- orthorhombic Ni2FeO2(BO3) in Pbam, No. 55: r2SCAN+U max. atomic moment 3.96 μB, saturation magnetisation μ_0M_s 0.41 T, energy gain of the FM state over the most stable alternative spin configuration -46 meV per magnetic atom
- FrBCl4 in Pmn21: HSE06 computed smallest valence-to-conduction band separation at the same k-point 6.84 eV, computed band-gap energy (incl. SOC) 6.76 eV, computed spin-orbit-corrected direct band-gap energy 6.83 eV